DFT results

| crystal | symmetry | system | method | result |
|---|---|---|---|---|
| ScCuIn | P6_3/mmc, No. 194 | - | r2SCAN+SOC | density of states within about 0.2 eV of the Fermi level 0.693 states/eV per atom |
| Ba3ZnOs2O9 | P6_3/mmc, No. 194 | - | hybrid DFT (HSE06) | theoretical band gap 2.40 eV |
| Mo5Pt4 | I4/mmm, No. 139 | - | DFT (r2SCAN) | reflectance (450 nm) 63 %; reflectance (550 nm) 63 %; reflectance (633 nm) 65 %; reflectance (650 nm) 65 % |
| W6PCl17 | C2, No. 5 | - | r2SCAN+U+rVV10 | bulk over shear modulus 1.67; longitudinal sound speed 2.42 km/s; transverse sound speed 1.40 km/s; mean sound speed 1.55 km/s; Debye temperature 161 K; minimum lattice thermal conductivity 0.35 W/(m K) |
| CaGd2O4 | Pnma, No. 62 | - | DFT (r2SCAN) | theoretical band gap 3.83 eV |
| In3HfO6 | R-3, No. 148 | - | DFT (r2SCAN) | volume 13.6 Å³ per atom |
| ZrMnNi4 | F-43m, No. 216 | - | DFT (r2SCAN) | wavelength (dip in reflectance) 440 nm; reflectance (dip in reflectance) 47 % |
| cubic double perovskite Ba2MgWO6 | - | (100) surface plane, terminated by a half layer of Ba over O | DFT (r2SCAN) | filled surface states above valence top 0.19 eV; tensile surface stress averaged over directions 2.5 N/m |
| AgGaTe2 | P-4m2, No. 115 | electron transport | HSE06 + spin-orbit coupling | highest power factor over relaxation time (with a coefficient of at least 100 microvolt per K, 300 K) 1.4 ×10¹⁰ W/(m K² s); highest power factor over relaxation time (with a coefficient of at least 100 microvolt per K, 600 K) 13 ×10¹⁰ W/(m K² s); highest power factor over relaxation time (with a coefficient of at least 100 microvolt per K, 900 K) 27 ×10¹⁰ W/(m K² s) |
| Ac3BiSn4O14 | R-3m | - | DFT (r2SCAN) | field gradient Vzz (Bi) -36.1 ×10²¹ V/m²; field gradient's asymmetry (Bi) 0.00; quadrupole coupling size (Bi) 369 MHz; highest NQR line (Bi) 61.5 MHz; field gradient Vzz (Ac) -28.6 ×10²¹ V/m²; field gradient's asymmetry (Ac) 0.22 |
| HfZr5Al2 | Pbam | - | DFT (r2SCAN) | unscreened plasma energy of free electrons 3.44 eV; lowest plasmon 16.28 eV; sunlight absorbed by an opaque piece 38 %; daylight through a 10 nm film 18 %; width of hyperbolic range 0.00 eV; mean interband ε2 from 800 to 2500 nm 50 |
| Rb2Pt(CN)4 | Imma | (101) surface, ending in N over C, from the bulk band edges | DFT (r2SCAN) | surface ionization energy 6.29 eV |